Computed values

## Mn3VBr8 (R-3m)
r2SCAN+U+rVV10 results
electron effective mass m*: 2.60 m₀

## Y3RuZn2 (P4/mmm)
r2SCAN results
interband part of Im ε(ω) at a photon energy of 0.5 eV: 23
interband part of Im ε(ω) at a photon energy of 0.75 eV: 17
interband part of Im ε(ω) at a photon energy of 1 eV: 21
interband part of Im ε(ω) at a photon energy of 1.25 eV: 16
interband part of Im ε(ω) at a photon energy of 1.5 eV: 14
interband part of Im ε(ω) at a photon energy of 2 eV: 20

## C15H13ClO5 (P-1)
r2SCAN+rVV10 results
energy above the hull (EAH): 255 meV/atom
E_coh: 5.04 eV atom⁻¹
density ρ: 1.56 g cm⁻³

## RbSrCO3F (P-6m2), under biaxial strain of +2% in the (10-10) plane
LDA results
E_strained − E_unstrained: 3.960 meV/atom
mean biaxial stress (tension positive): 2.093 GPa